Task: estimate the HSE06 result for BaOSeZn (Cmcm, orthorhombic).
Answer: computed smallest direct gap 2.96 eV, computed E_g (with SOC) 2.91 eV, ρ_calc 5.89 g/cm^3 and formation energy with respect to competing phases 45 meV/atom

Task: estimate the HSE06 result for CHO (P-1, triclinic).
Answer: computed smallest direct gap 4.46 eV and computed E_g (with SOC) 4.37 eV